{"compound": "O₅₇.₁₄Al₂₈.₅₇Mg₁₄.₂₉ glass", "system": "Hf on the Al site, mean across sites", "method": "HSE06", "remark": "this method failed its lab check; a learned potential made the glass", "effective on-site correlation energy U at charge 0 [eV]": 0.16}
{"compound": "O₆₃.₆₄Zr₁₈.₁₈Al₁₈.₁₈ glass", "system": "Pt on the Al site, mean across sites", "method": "HSE06", "remark": "this method failed its lab check; a learned potential made the glass", "effective on-site correlation energy U at charge 0 [eV]": -0.11, "effective on-site correlation energy U at charge -1 [eV]": 1.97, "effective on-site correlation energy U at charge -2 [eV]": -0.55}
{"compound": "O₆₆.₆₇Sn₃₃.₃₃ glass", "system": "As on the Sn site, mean across sites", "method": "HSE06", "remark": "this method failed its lab check; a learned potential made the glass", "effective on-site correlation energy U at charge 0 [eV]": -1.18}
{"compound": "O₇₁.₄₃Ta₂₈.₅₇ glass", "system": "Sn on the Ta site, mean across sites", "method": "HSE06", "remark": "this method failed its lab check; a learned potential made the glass", "effective on-site correlation energy U at charge -2 [eV]": -1.49}
{"compound": "N₅₇.₁₄Si₄₂.₈₆ glass", "system": "Co interstitial, mean across sites", "method": "HSE06", "remark": "this method failed its lab check in oxides; a learned potential made the glass; only 1 of 6 sites gave a value", "effective on-site correlation energy U at charge +2 [eV]": 2.04}
{"compound": "O₆₃.₆₄La₁₈.₁₈Hf₁₈.₁₈ glass", "system": "Pb on the Hf site, mean across sites", "method": "HSE06", "remark": "this method failed its lab check; a learned potential made the glass", "effective on-site correlation energy U at charge -1 [eV]": -1.13}
{"compound": "O₆₀La₄₀ glass", "system": "Mn on the La site, mean across sites", "method": "HSE06", "remark": "this method failed its lab check; a learned potential made the glass", "effective on-site correlation energy U at charge +1 [eV]": 0.14, "effective on-site correlation energy U at charge 0 [eV]": 1.21}
{"compound": "O₆₆.₆₇Ge₃₃.₃₃ glass", "system": "Ir on the Ge site, mean across sites", "method": "HSE06", "remark": "this method failed its lab check; a learned potential made the glass", "effective on-site correlation energy U at charge 0 [eV]": 1.55, "effective on-site correlation energy U at charge -1 [eV]": 0.84}